Calculated properties

trigonal Pt11Te13 [#156]; r2SCAN+rVV10; average volume per atom: 23.2 Å³ per atom
rhombohedral InAl2BAs4 [#160], neutral boron antisite on the arsenic site (B_{As}) (next to 3 Al and 1 In), supercell of 32 atoms; r²SCAN; average outward displacement of the defect's nearest neighbors: -0.331 Å; maximum atomic displacement in the host lattice: 0.437 Å
Rb3NpPu2S6 [C2/m]; r2SCAN+rVV10 shifted to the HSE06 gap; static refractive index n(0): 2.31; ε_inf: 5.31; refractive index at 589 nm: 3.00; double refraction at long wavelengths: 0.359; birefringence at a wavelength of 589 nm: 1.336; direct absorption edge (α = 1 μm⁻¹): 2.02 eV
orthorhombic ordered CdS0.5Se0.5 [#31]; r²SCAN; minimum optical phonon frequency ω_min at the Γ point (imaginary modes negative): 39.00 cm^-1; average lattice thermal conductivity at 300 K: 8.134 W/mK; isotopically pure lattice thermal conductivity κ_pure at 300 K, averaged over x, y and z: 8.347 W/mK
tetragonal CaIn2Ga [#123]; r²SCAN; E_f: -0.35 eV per atom
monoclinic Pb(SeO3)2 [#14]; r²SCAN; EFG tensor eigenvalue Vzz for Pb: -6.29 ×10²¹ V/m²; quadrupole asymmetry parameter for lead: 0.51; EFG tensor eigenvalue Vzz for Se: -35.1 ×10²¹ V/m²; quadrupole asymmetry parameter for selenium: 0.08
tetragonal BaLa2ZnO5 [#140], interstitial hydrogen (H_{i}), growth conditions giving the lowest defect formation energy; r2SCAN with HSE06 band edges; formation energy at the VBM for charge state +1: -1.51 eV; formation energy at the VBM for charge state -1: 5.07 eV
tetragonal BaLa2Sb2 [#127]; r2SCAN+rVV10; modulus of the antimony nuclear quadrupole coupling e²Qq/h: 58.4 MHz; position of the highest-frequency peak in the antimony NQR spectrum: 17.2 MHz
TiAgNiAl [F-43m]; BEEF-vdW (remark: without LO-TO splitting); highest Γ-point phonon frequency: 260 cm^-1
Sr6PbO8 [Fm-3m]; r²SCAN; bulk modulus K: 88 GPa
tetragonal ScCo2RhB [#123]; r²SCAN (remark: metallic, and in good metals electrons carry most of the heat); B/G: 1.92; longitudinal speed of sound: 6.28 km s⁻¹; speed of sound (transverse waves): 3.48 km s⁻¹; average speed of sound: 3.88 km s⁻¹; T_Debye: 500 K; κph,min: 1.4 W/mK
monoclinic LiOH·H2O [#12]; r2SCAN+rVV10; ω_max: 3746 cm^-1; highest Γ-point LO phonon wavenumber: 3736 cm^-1; average phonon wavenumber: 1029 cm^-1; θD (from mean phonon frequency): 1973 K; width of the largest phonon bandgap: 1050 cm^-1; zero-point energy: 191.3 meV atom⁻¹